First-principles data

At the r2SCAN+rVV10 level, monoclinic Al$_2$O$_3$(100) on a fcc Au(100) substrate (remark: this method missed its lab check) shows a film's static dielectric constant along the surface normal of 8.12.
At the r2SCAN+rVV10 level, orthorhombic CaZrO$_3$(010) on a hexagonal WN(10-12) substrate (remark: it rests on a soft mode; this method missed its lab check) shows a film's static dielectric constant along the surface normal of 47.0.
According to r2SCAN+rVV10, Pca21 ZrO2(110) on Fm-3m Pt(111) (remark: this method missed its lab check) has a film's static dielectric constant along the surface normal of 24.3.
At the r2SCAN+rVV10 level, rhombohedral LaAlO$_3$(01-12) (distorted by relaxation) on an orthorhombic SrRuO$_3$(010) substrate (remark: this method missed its lab check) shows a film's static dielectric constant along the surface normal of 26.0.